## β-GaSe (space group P63/mmc), sheet, 1 layer
PBE+D3 results
surface ionization potential (IP): 5.83 eV
measured: GaSe (phase not stated): surface ionisation energy = 5.4 eV

## Rb2NiF6 (space group Fm-3m), (110)-oriented surface, film 11.9 angstroms in thickness
GGA-PBEsol results
surface ionization potential (IP): 7.71 eV

## wolframite InTaO4, (010)-oriented surface, film 11.6 angstroms in thickness
BLYP results
surface ionization potential (IP): 6.70 eV

## In3GaP2As2 (space group Cm), (010)-oriented surface, film 10.4 angstroms in thickness
GGA-PBEsol results
surface ionization potential (IP): 5.05 eV

## BiTeI (space group P63mc), 2D sheet, 1-layer
r2SCAN+D4 results
remark: doubtful
surface ionization potential (IP): 5.83 eV

## B-type Y2O3, (100)-oriented surface, film 18.2 angstroms in thickness
GGA-PBE results
surface ionization potential (IP): 4.96 eV

## HgZn3S4 (space group P3m1), (11-20)-oriented surface, film 9.6 angstroms in thickness
PBE+D3(BJ) results
surface ionization potential (IP): 5.79 eV

## GeBi2Te4, 2D sheet
GGA-PBEsol results
ionization potential (IP): 5.16 eV

## KLa4Ti3NbO15 (space group P-3), (0001) surface
r²SCAN results
surface ionization potential (IP): 5.46 eV

## MgO, (10-10) thin film, ~12 Å thick, outermost Mg replaced by Zn
HSE06+D4 results
ionization potential (IP): 6.57 eV

## ZrS2, 2D sheet
GGA-PBE results
ionization potential (IP): 6.55 eV

## SrBe2Si2O7 (space group Pmn21), (010)-oriented surface
r²SCAN results
surface ionization potential (IP): 6.65 eV